{"compound": "monoclinic potassium tantalum bromide K2TaBr6", "space_group": "P21/c, #14", "method": "r²SCAN+rVV10", "effective density of states in the valence band at 300 K [cm^-3]": 1.1e+20, "ΔE to next VB (same spin) [eV]": 0.00, "absolute energy difference between the majority- and minority-spin VBMs [eV]": 2.42}
{"compound": "tetragonal Sr4SbP2", "space_group": "I-42d, #122", "method": "r²SCAN+rVV10", "atomic volume [Å³ per atom]": 30.4}